crystal & space group & method & mean interband ε2 from 800 to 2500 nm \\
\hline
La3AuIn3Ge2 & P-62m & r2SCAN & 37 \\
Pd5Pt5Cu2 & C2/m & r2SCAN & 68 \\
La3Ir2Si4 & C2/m & r2SCAN & 28 \\
Rh2ZnAl8 & C2/m & r2SCAN & 39 \\
ZrPd6Cu5 & Cmmm & r2SCAN & 33 \\
Nb5As3 & Pnma & r2SCAN & 50 \\
Zr4TcZn3 & P4/mmm & r2SCAN & 30 \\
NbIr2Pt & P4/mmm & r2SCAN & 30 \\
Hf3CuN & Cmcm & r2SCAN & 25 \\
Ti5VC3 & C2/m & r2SCAN & 23 \\
VFe4Ga & Cmmm & r2SCAN & 33 \\
ScZrP & P-62m & r2SCAN & 19 \\